First-principles data

Calculations on AlGaInP3 (P3m1) (under uniaxial strain of +0.8% in the [0001] direction) with GGA-PBEsol yield a lowest zone-centre optic mode frequency (negative when imaginary) of 57.95 cm⁻¹, a Tr(κL)/3 at 300 K of 32.21 W/(m·K), a lattice thermal conductivity perpendicular to the c axis at 300 K of 36.85 W/(m·K), a lattice contribution to the c-axis thermal conductivity at 300 K of 22.94 W/(m·K) and a lattice thermal conductivity (κxx + κyy + κzz)/3 at 300 K with one isotope per element of 32.75 W/(m·K).
Calculations on TiWAlC (P63mc) with GGA-PBEsol yield a lowest zone-centre optic mode frequency (negative when imaginary) of 70.73 cm⁻¹, a ρab (phonon-limited, 300 K) of 16.37 μΩ·cm, an e-ph resistivity at 300 K (I ∥ c) of 68.92 μΩ·cm, an electron-phonon coupling parameter of 0.320 and an electron mean free path (EMFP) at 300 K of 7.496 nm.
With GGA-PBE, we obtain for NbP (I41md) (+1.6% biaxial strain in the (001) plane) a lowest zone-centre optic mode frequency (negative when imaginary) of 173.0 cm⁻¹.
Calculations on antifluorite Na2Se (Fm-3m) (under uniaxial strain of +3% in the [001] direction) with GGA-PBEsol yield a lowest zone-centre optic mode frequency (negative when imaginary) of 152.5 cm⁻¹, a Tr(κL)/3 at 300 K of 3.744 W/(m·K), a lattice thermal conductivity perpendicular to the c axis at 300 K of 3.718 W/(m·K), a lattice contribution to the c-axis thermal conductivity at 300 K of 3.796 W/(m·K) and a lattice thermal conductivity (κxx + κyy + κzz)/3 at 300 K with one isotope per element of 3.781 W/(m·K).